DFT results

[r²SCAN+D4] CaFe₄Sb₁₂ skutterudite: spin moment per Fe atom = 1.37 μ_B
[rVV10] Fe2 Lu1 O4 (#166): spin moment per Fe atom = 3.33 μ_B
[revPBE] terbium iron garnet (Tb₃Fe₅O₁₂) (remark: 4f moments left out): spin moment per Fe atom = 3.61 μ_B
[HSEsol] β-FeSe (#129): spin moment per Fe atom = 3.29 μ_B
[HSE06+D3] γ′-Fe₄N (#221): spin moment per Fe atom = 3.23 μ_B; vs measured: ordered moment = 3 μB (for Fe, corner site, approximate)
[DFT (PBEsol)] Fe1 La4 S10 Sb2 (#57): spin moment per Fe atom = 2.90 μ_B